Within MACE-MPA-0 (machine-learned potential), Y3AlN4 (space group C2/m) is found to have a unit-cell volume of 212.8 Å³ and a number of atoms in the cell of 16.
Within PET-OMat-S (machine-learned potential), TiTaWAl (space group F-43m) is found to have a unit cell volume of 265.4 Å³ and a number of formula units Z of 4.
Within PBEsol, Fe5Co4Mn (space group P4/mmm) is found to have a volume of the unit cell of 109.1 Å³ and a number of atoms in the cell of 10.
Within PET-OMat-S (machine-learned potential), Si3Ge5 (space group P-43m) is found to have a unit-cell volume (8 atoms) of 179.1 Å³.
C11H12Cl3N2O2PS (space group P-1) was studied in r²SCAN+rVV10, where its unit-cell volume (Z = 2) equals 742.4 Å³ and its volume per atom equals 11.60 Å³.
gamma-LiAlO2 was studied in vdW-DF3-opt2, where its cell volume equals 168.2 Å³ and its number of atoms in the cell equals 16.
MoPt5 (space group Cmmm) was studied in r2SCAN, where its unit cell volume (12 atoms) equals 183.6 Å³.
CdSn4Se5 (space group R-3m) was studied in r2SCAN, where its volume of the unit cell (hexagonal axes, 30 atoms) equals 793.6 Å³ and its volume per atom equals 26.45 Å³.
Within r²SCANh, Tl2Ba2CaCu2O8 (space group I4/mmm) is found to have a unit cell volume (30 atoms) of 443.1 Å³.
YSc2N3 (space group I4/mmm) was studied in AM05, where its cell volume (Z = 2) equals 148.3 Å³.
HfO2 (space group Pa-3) was studied in PBEsol (remark: doubtful: two programs disagree under PBEsol), where its unit-cell volume equals 134.7 Å³ and its number of atoms in the cell equals 12.
Within r2SCAN, Li3AgCr2O8 (space group C2/m) is found to have a cell volume of 324.0 Å³ and a number of formula units Z of 2.
CsTiWO4(AsO4) (space group P3) was studied in r2SCAN, where its unit-cell volume equals 214.8 Å³ and its number of atoms in the cell equals 12.
Mg4SeO3 (space group Pm-3m) was studied in PBEsol+D3, where its volume of the conventional unit cell (8 atoms) equals 100.3 Å³.
Within r2SCAN, La2BeSiO6 (space group Fm-3m) is found to have a volume of the conventional unit cell of 407.2 Å³ and a number of formula units Z of 4.
SnSiO4 (space group P-3m1) was studied in MACE-MPA-0 (machine-learned potential), where its unit cell volume (12 atoms) equals 267.2 Å³.
Sc4FeCu3 (space group Pmmm) was studied in PET-OMat-S (machine-learned potential), where its cell volume equals 133.2 Å³, its number of formula units Z equals 1 and its volume per atom equals 16.65 Å³.
AsO2 (space group Im-3m) was studied in LDA, where its conventional cell volume (36 atoms) equals 398.0 Å³.
Tl2TcFCl5 (space group I4mm) was studied in r2SCAN, where its cell volume V equals 453.4 Å³, its number of formula units Z equals 2 and its volume per atom equals 25.19 Å³.
HfZr2TiO8 (space group I-4) was studied in PBEsol, where its cell volume equals 260.1 Å³ and its number of formula units Z equals 2.
Nb2Ag (space group I4/mcm) was studied in r2SCAN, where its unit cell volume equals 218.9 Å³, its number of atoms in the cell equals 12 and its volume per atom equals 18.24 Å³.
Within r2SCAN, AgTiIO6 (space group P312) is found to have a unit cell volume of 118.4 Å³ and a number of formula units Z of 1.
LiBe2 (space group Fd-3m) was studied in r2SCAN, where its unit cell volume (Z = 8) equals 245.3 Å³.
Within PBE, Ag2AlGaSe4 (space group I-4) is found to have a conventional cell volume of 407.9 Å³ and a number of atoms in the cell of 16.
ZnAl2SnO5 (space group Pca21) was studied in r²SCAN+rVV10, where its unit cell volume equals 401.0 Å³ and its number of atoms in the cell equals 36.
Within HSE06, Y5FeTe4 (space group I4/m) is found to have a cell volume V of 564.0 Å³ and a number of atoms in the cell of 20.
Within PBE, Al2PSb (space group Cm) is found to have a cell volume of 401.5 Å³ and a number of formula units Z of 4.
Within vdW-DF-cx, Ca4Au3Bi (space group R-3m) is found to have a unit cell volume (hexagonal axes, Z = 3) of 593.4 Å³.
InAl2PAs2 (space group P3m1) was studied in PBEsol, where its unit-cell volume equals 142.2 Å³ and its number of atoms in the cell equals 6.
Within SevenNet-0 (machine-learned potential), La4Zn8InGa3 (space group Fmm2) is found to have a unit cell volume of 1350 Å³ and a number of formula units Z of 4.
Within r2SCAN, Ni3SbI3 (space group Pm) is found to have a unit cell volume (Z = 1) of 178.4 Å³ and a volume per atom of 25.49 Å³.
Within r²SCAN+rVV10, GaSi2Sb (space group I-42d) is found to have a unit cell volume of 386.6 Å³ and a number of atoms in the cell of 16.